DFT results

We ran TASK on Th4PNAs2O2 [Pm] (remark: doubtful) and found that its hole mass (harmonic mean over directions) is 0.788 m_e. When h-BN [P63/mmc, No. 194] (under biaxial strain of -3% in the (0001) plane) is calculated with MS2 (remark: doubtful), the hole mass (harmonic mean over directions) is 0.962 m_e. We ran mBJ on MoO12Sc6 [R-3, No. 148] (remark: doubtful) and found that its hole mass (harmonic mean over directions) is 5.834 m_e. We ran DFT-r2SCAN on Ag2S3Ti [Cc, No. 9] and found that its hole mass (harmonic mean over directions) is 1.119 m_e. We ran DFT-r2SCAN on AuNa3Te2 [I4132, No. 214] (using the Ag3AuTe2 cell parameters) (remark: doubtful) and found that its hole mass (harmonic mean over directions) is 1.143 m_e. When ordered Cd0.5Mg0.5S [I-42d, No. 122] is calculated with DFT-HSE06 (remark: doubtful: two programs disagree under PBEsol), the hole mass (harmonic mean over directions) is 0.556 m_e. When SrInAlTe4 [P4/nbm] is calculated with DFT-r2SCAN, the hole mass (harmonic mean over directions) is 0.609 m_e. We ran BEEF-vdW on CsYMnCl6 [P-31c] (remark: doubtful) and found that its hole mass (harmonic mean over directions) is 4.939 m_e. We ran MS0 on MgSn4ZnO6 [Cm] and found that its hole mass (harmonic mean over directions) is 0.578 m_e. When AsGaS3Se [P1, No. 1] is calculated with DFT-r2SCAN, the hole mass (harmonic mean over directions) is 0.946 m_e. When BaH2Mg2P2Sr [P3m1, No. 156] (superlattice period 1 + 1) is calculated with WC, the hole mass (harmonic mean over directions) is 0.547 m_e. We ran DFT-PBEsol on Ca2HfO6Ti [I4/m, No. 87] (remark: doubtful) and found that its hole mass (harmonic mean over directions) is 0.708 m_e. When CH3GeNO [Pnma, No. 62] (external pressure of 6 GPa) is calculated with rVV10 (remark: doubtful), the hole mass (harmonic mean over directions) is 1.983 m_e. When MgSnN2O8 [C2/m] is calculated with r2SCAN-L (remark: doubtful), the hole mass (harmonic mean over directions) is 2.016 m_e. We ran TM on In2MgN4Zr [I-42m, No. 121] and found that its hole mass (harmonic mean over directions) is 2.297 m_e. When Ca2N3Ta [C2/m, No. 12] is calculated with DFT-PBEsol, the hole mass (harmonic mean over directions) is 0.515 m_e. When Ca3Al2Te6 [R3] is calculated with mTASK, the hole mass (harmonic mean over directions) is 1.580 m_e. When GaHfLiPt [F-43m, No. 216] is calculated with DFT-r2SCAN, the hole mass (harmonic mean over directions) is 0.565 m_e. When zinc-blende SZn is calculated with DFT (LDA), the hole mass (harmonic mean over directions) is 0.326 m_e. Experiment gives it a hole mass of 0.59 m_e (zincblende, 300 K). We ran DFT-r2SCAN on Cu2LiSe4V [P-42m, No. 111] (remark: doubtful) and found that its hole mass (harmonic mean over directions) is 0.716 m_e. When F5N2Sb [Immm, No. 71] is calculated with r2SCAN+D3(BJ) (remark: doubtful), the hole mass (harmonic mean over directions) is 5.139 m_e. When Ne [Fm-3m] is calculated with rVV10 (remark: doubtful: two programs disagree under rVV10), the hole mass (harmonic mean over directions) is 5.577 m_e. We ran TASK on I6Rb2Se [Fm-3m, No. 225] (remark: doubtful) and found that its hole mass (harmonic mean over directions) is 0.961 m_e. We ran TASK on CsKPRb [F-43m, No. 216] and found that its hole mass (harmonic mean over directions) is 1.291 m_e. When C2LiN3 [Cmcm, No. 63] is calculated with DFT-r2SCAN (remark: doubtful), the hole mass (harmonic mean over directions) is 2.485 m_e. We ran r2SCAN+D3(BJ) on BiSb3Se6 [Pm, No. 6] and found that its hole mass (harmonic mean over directions) is 0.234 m_e, its highest zone-centre vibration of the computed cell is 205.4 cm⁻¹ and its energy of mixing from Bi2Se3 and Sb2Se3 in the R-3m structure is -0.175 meV/atom. We ran BEEF-vdW on HLaSe [P-6m2, No. 187] and found that its hole mass (harmonic mean over directions) is 0.498 m_e, its shear modulus (Hill average) is 46.14 GPa, its Young's modulus (Hill average) is 113.1 GPa, its elastic constant C11 is 135.5 GPa and its elastic constant C12 is 43.67 GPa. When C7Sn [P-43m, No. 215] is calculated with vdW-DF-cx, the hole mass (harmonic mean over directions) is 0.372 m_e, the shear modulus (Hill average) is 191.9 GPa, the Young's modulus (Hill average) is 465.7 GPa, the highest zone-centre vibration of the computed cell is 1154 cm⁻¹, the energy of mixing from Sn and C in the Fd-3m structure is 1303 meV/atom and the Poisson's ratio (Hill average) is 0.213. When HfK2Li2S4 [C2/m, No. 12] (using the K2Li2HfSe4 cell parameters) is calculated with DFT-r2SCAN (remark: doubtful), the hole mass (harmonic mean over directions) is 0.829 m_e. We ran GAM on HfTi2SiO8 [Pmmn] and found that its hole mass (harmonic mean over directions) is 2.297 m_e. When AsIn2S3Sc [Cm, No. 8] is calculated with SCAN+rVV10 (remark: doubtful), the hole mass (harmonic mean over directions) is 0.637 m_e. We ran DFT-r2SCAN on Ge3Se3SnTe [Pm, No. 6] (under biaxial strain of +2.4% in the (001) plane) and found that its hole mass (harmonic mean over directions) is 0.533 m_e.